crystal; symmetry; theory; result
MnGe; C2/m; r2SCAN meta-GGA; "elastic constant (C44) 58.5 GPa; elastic constant (C55) 42.6 GPa; elastic constant (C66) 49.7 GPa; elastic constant (C15) -5.3 GPa; elastic constant (C25) -6.8 GPa; elastic constant (C35) 33.3 GPa"
Ti10Nb4Ga; C2/m; r2SCAN meta-GGA; "field gradient Vzz (Ga) 0.39 ×10²¹ V/m²; field gradient's asymmetry (Ga) 0.40; quadrupole coupling size (Ga) 1.62 MHz; highest NQR line (Ga) 0.829 MHz"